Calculated properties

Task: estimate the r²SCAN+SOC result for InAl3N4 [Cm].
Answer: valence-band spin splitting 0.00 meV and conduction-band spin splitting 0.00 meV

Q: What does DFT (r2SCAN) give for Sr2SiN2 [Cmce, #64]?
A: The volume-normalized absorption cross section of a small nanosphere in water (400–700 nm) is 5.7 μm²/μm³ and the volume-normalized absorption cross section of a small nanosphere in water (700–1350 nm) is 11 μm²/μm³.

Task: estimate the r²SCAN+rVV10 result for a (001)-oriented Sr2Bi surface [I4/mmm, #139] (Sr-terminated, with Bi beneath).
Answer: Δz of surface Sr (positive away from the slab center) -0.09 Å

Task: estimate the DFT-PBEsol result for CaCdAsH [P6_3mc, #186].
Answer: elastic modulus C13 29.98 GPa, elastic modulus C33 73.76 GPa, elastic modulus C44 36.81 GPa, VRH Poisson's ratio 0.232, polycrystalline longitudinal elastic wave velocity vl 4.447 km/s and speed of sound (shear waves, polycrystal) 2.628 km/s

Q: What does r²SCAN+rVV10 give for C20H13ClS [P-1, #2]?
A: The elastic constant C45 is 1.8 GPa, the elastic constant C46 is 0.7 GPa and the elastic constant C56 is -2.5 GPa.

Q: What does DFT (r2SCAN) give for Hf4GeAs7 [Pm, #6]?
A: The electric field gradient Vzz at Ge is -20.4 ×10²¹ V/m², the asymmetry parameter of the electric field gradient at Ge is 0.02, the modulus of the germanium nuclear quadrupole coupling e²Qq/h is 96.6 MHz and the highest Ge NQR frequency is 16.1 MHz.

Task: estimate the r²SCAN+rVV10 result for the Pt5Se4 (001)/CuAl2 (101) interface.
Answer: work of separation W_sep 1.75 J m-2, closest atomic contact across the interface 2.41 Å and contact potential difference Φ(Pt5Se4) − Φ(CuAl2) 0.680 eV

Task: estimate the DFT (r2SCAN) result for Ca3OsN3 [Cmcm, #63].
Answer: magnitude of the Os spin magnetic moment with spin-orbit coupling 0.27 μB

Q: What does r²SCAN+rVV10 with HSE06 band edges give for a TaC (100)/triclinic HfZrO4 (001) [baddeleyite (001)] stack (remark: this method failed a lab check: a barrier's change between two metals on one substrate)?
A: The Schottky barrier Φn is 1.61 eV and the Schottky barrier Φp is 3.76 eV.

Q: What does hybrid DFT (HSE06) give for an Al-on-Ca antisite in titanite-type CaAlTaO5 (remark: further charges may be stable)?
A: The transition level ε(1+/1-) measured from the VBM is 4.58 eV and the transition level ε(1+/1-) measured down from the CBM is 0.97 eV.

Task: estimate the r²SCAN+SOC result for Rb3K3HgF8 [R-3m, #166].
Answer: band gap Eg including spin-orbit coupling (r2SCAN) 3.78 eV

Q: What does HISS give for C13H10N4O5 [C2, #5] (+3% biaxial (010) strain at constant perpendicular cell length)?
A: The computed band gap is 3.42 eV.

Q: What does Boltzmann equation in PET-MAD, on a structure that the potential relaxed and DFT didn't give for Cu2AlBSe4 [I-4, #82] (temperature: 300)?
A: The average κL at 300 K (MLIP, BTE) is 4.85 W/m·K, the lattice contribution to the thermal conductivity at 300 K, maximum over all directions (Boltzmann transport, machine-learnt potential) is 5.30 W/m·K, the lattice contribution to the thermal conductivity at 300 K, minimized over direction (Boltzmann equation, ML interatomic potential) is 4.63 W/m·K, the lattice thermal conductivity anisotropy ratio κ_max/κ_min at 300 K (BTE, machine-learned potential) is 1.14, the average isotopically pure lattice thermal conductivity at 300 K (BTE, machine-learning potential) is 4.96 W/m·K and the mean relative phonon linewidth at 300 K (BTE, machine-learning potential) is 1.97 %.

Q: What does DFT (r2SCAN) give for Pd2VTe4 [C2/m, #12]?
A: The net magnetic moment μ is 0.00 μ_B/atom.

Q: What does r²SCAN+rVV10 give for (SBr3)(AsF6) [P2_1/c, #14]?
A: The energy above hull (E_hull) is 0.0 meV atom⁻¹, the cohesive energy (E_coh) is 2.96 eV/atom and the ρ is 3.65 g cm⁻³.

Q: What does r²SCAN+rVV10 give for Fm-3m Xe(110) on P63mc BeO(11-20)?
A: The work of separation W_sep is 0.13 J m-2, the closest atomic contact across the interface is 3.46 Å and the interface dipole (ID) is -0.06 eV.